Task: estimate the the bands' velocities (r2SCAN, with PBEsol's spin-orbit correction) result for Y3SnC [Pm-3m].
Answer: r2SCAN plasma energy including any spin-orbit correction 3.13 eV

Task: estimate the the bands' velocities (r2SCAN, with PBEsol's spin-orbit correction) result for HfTiAlN [P63mc] (spin-orbit: if heavy).
Answer: r2SCAN plasma energy including any spin-orbit correction 3.92 eV